Simulation summary

Calculations on KTiIO6 (space group P312) with DFT-HSE06 yield a formation energy of -1.53 eV per atom.

Calculations on BaZnOTe (space group R3m) with rev-vdW-DF2 yield a calculated band gap of 1.90 eV.

Calculations on C14 SrMg2 (space group P6_3/mmc, no. 194) with DFT-r2SCAN yield a shear modulus of 17.6 GPa, a Young's modulus of 43.5 GPa, a Poisson ratio of 0.23, a density of 2.40 g/cm³, a hydrostatic bulk modulus of 27.2 GPa and a universal anisotropy index of 0.14.

With DFT-r2SCAN, we obtain for the (100) surface of Co5Ni2 (space group C2/m) (ending in Ni over Co and Co) a work function of 4.47 eV.

Calculations on Ga3 Ru4 Sn1 (space group P4/mmm, no. 123) with DFT-r2SCAN yield a states at the Fermi level of 0.78 per eV per atom.

Calculations on Be2 Pt2 Y1 (space group I4/mmm, no. 139) with DFT (LDA) yield a calculated band gap of 0.00 eV.

Calculations on Co1 Ta2 (space group I4/mcm, no. 140) ((001)-plane biaxial strain: -3%, cell clamped out of plane) with DFT-PBEsol (remark: without LO-TO splitting) yield a highest zone-center phonon frequency of 354 cm⁻¹.

Calculations on AgCoS2 (space group I-42d) with DFT-r2SCAN yield a largest atomic moment of 2.13 μB, a magnetisation of 0.00 T, a size of the spin polarisation at Fermi level of 0.00 % and a lead of parallel spins over the best other order of -110.3 meV per magnetic atom.